compound	functional	remark	electron Schottky barrier [eV]	hole Schottky barrier [eV]	measured
Pd/CdSe(0001) metal-semiconductor junction	r2SCAN with HSE06 band edges	this method failed a lab check: a barrier's change between two contacts on one III–V crystal; this method failed a lab check: a barrier's change between two nitrides or other such compounds on Si or Ge	0.0821	1.33	Pd on CdSe: Schottky barrier for electrons = 0.42 eV (n-type)